Compound  Method  Remark  Result
Ca(111) (Fm3̄m)/4H SiC(101̄0) stack  r²SCAN+rVV10  this method failed a lab check: work of separation  work of separation 2.76 J m⁻²
Mo₃B₂(100) (P4/mbm)/FePt(001) (P4/mmm) stack  r²SCAN+rVV10  -  work of separation 5.29 J m⁻²; minimum atom–atom distance between film and substrate 2.11 angstrom; interfacial contact potential -0.638 eV
P63/mmc TaS2(0001) on Fm-3m LiI(100)  r²SCAN+rVV10  this method failed a lab check: work of separation  work of separation 0.232 J m⁻²
Co(0001) (P6₃/mmc)/SmSI(0001) (R3̄m) stack  r²SCAN+rVV10  this method failed a lab check: work of separation  work of separation 0.404 J m⁻²
Au(111) on ZnO(11−20) (wurtzite structure)  r²SCAN+rVV10  this method failed a lab check: a work of adhesion's change between two substrates  work of separation 0.98 J m⁻²; adhesion work (no more than twice the surface energy of the metal) 0.98 J m⁻²; contact angle 102 °
SrO₂(001) (I4/mmm)/CdBr₂(0001) (P6₃mc) [4H polytype] stack  r²SCAN+rVV10  -  work of separation 0.30 J m⁻²; minimum atom–atom distance between film and substrate 3.17 angstrom; interface dipole -0.06 eV
Ti₅Te₄(100) (I4/m)/BaCu₂O₂(100) (I4₁/amd) stack  r²SCAN+rVV10  this method failed a lab check: work of separation  work of separation 0.73 J m⁻²
Al(111) (Fm3̄m)/ScB₁₂(110) (Fm3̄m) stack, lattice match 4  r²SCAN+rVV10  -  work of separation 2.57 J m⁻²; minimum atom–atom distance between film and substrate 2.14 angstrom; interfacial contact potential -1.19 eV
Cr(110) (Im3̄m)/VTc(110) (Pm3̄m) stack, lattice match 4  r²SCAN+rVV10  -  work of separation 5.32 J m⁻²; minimum atom–atom distance between film and substrate 2.57 angstrom; interfacial contact potential -0.158 eV
La₂TiO₅(100) (Pnma)/CuInSe₂(110) (I4̄2d) stack  r²SCAN+rVV10  -  work of separation 1.26 J m⁻²; minimum atom–atom distance between film and substrate 1.96 angstrom; interface dipole -0.967 eV
TiIr₃(111) (Pm3̄m)/MoP(0001) (P6̄m2) stack  r²SCAN+rVV10  -  work of separation 5.63 J m⁻²; minimum atom–atom distance between film and substrate 2.47 angstrom; interfacial contact potential 0.752 eV
RbAu(110) (Pm3̄m)/SrZrO₃(110) (Pm3̄m) stack  r²SCAN+rVV10  -  work of separation 0.97 J m⁻²; minimum atom–atom distance between film and substrate 2.87 angstrom; interface dipole -1.16 eV
interface between CuAu(101) and K-ended KMgF₃(001)  r²SCAN+rVV10  this method failed a lab check: a work of adhesion's change between two substrates  work of separation 0.33 J m⁻²; adhesion work (no more than twice the surface energy of the metal) 0.33 J m⁻²; contact angle 140 °
interface between Al₃Sc(111) and Sc-ended ScB₂(112̄1)  r²SCAN+rVV10  -  work of separation 2.02 J m⁻²; adhesion work (no more than twice the surface energy of the metal) 2.02 J m⁻²; contact angle 70 °; interfacial distance 1.87 angstrom
Pd(110) (Fm3̄m)/La₂Hf₂O₇(110) (Fd3̄m) stack  r²SCAN+rVV10  this method failed a lab check: work of separation  work of separation 1.14 J m⁻²
Pca21 Bi2MoO6(100) on P63/mmc MoSe2(0001)  r²SCAN+rVV10  -  work of separation 0.337 J m⁻²; minimum atom–atom distance between film and substrate 3.00 angstrom; interface dipole 0.254 eV
C2/c SrSiO3(11-1) on Fm-3m TbN(100)  r²SCAN+rVV10  -  work of separation 0.674 J m⁻²; minimum atom–atom distance between film and substrate 2.25 angstrom; interface dipole 0.0642 eV
SrZnO₂(001) (Pnma)/TiO₂(110) (P4₂/mnm) stack  r²SCAN+rVV10  -  work of separation 1.15 J m⁻²; minimum atom–atom distance between film and substrate 1.90 angstrom; interface dipole -1.84 eV
MnIr(101) (P4/mmm)/TbHg(111) (Pm3̄m) stack  r²SCAN+rVV10  -  work of separation 3.14 J m⁻²; minimum atom–atom distance between film and substrate 2.72 angstrom; interfacial contact potential 1.24 eV
P4mm BaTiO3(110) on Pna21 BiInO3(100)  r²SCAN+rVV10  -  work of separation 2.35 J m⁻²; minimum atom–atom distance between film and substrate 1.98 angstrom; interface dipole -0.332 eV
MoN(101̄0) (P6₃mc)/TmTl(100) (Pm3̄m) stack  r²SCAN+rVV10  -  work of separation 3.70 J m⁻²; minimum atom–atom distance between film and substrate 2.22 angstrom; interfacial contact potential 0.72 eV
R-3m SnSb2Te4(0001) on Fm-3m Mg2Ge(111)  r²SCAN+rVV10  -  work of separation 0.65 J m⁻²; minimum atom–atom distance between film and substrate 2.88 angstrom
Sn(100) (I4₁/amd)/Pd₄Se(100) (P4̄2₁c) stack  r²SCAN+rVV10  -  work of separation 2.99 J m⁻²; minimum atom–atom distance between film and substrate 2.56 angstrom
Ga₄GeO₈(201̄) (C2/m)/SrAgP(0001) (P6₃/mmc) stack  r²SCAN+rVV10  -  work of separation 1.82 J m⁻²; minimum atom–atom distance between film and substrate 2.40 angstrom; interface dipole 1.66 eV